At the GGA-PBEsol level, Ir4CoAl5 [P4/mmm] shows a calculated band gap of 0.00 eV.
At the HSE level, AgAuSn [F-43m] shows a calculated band gap of 0.00 eV.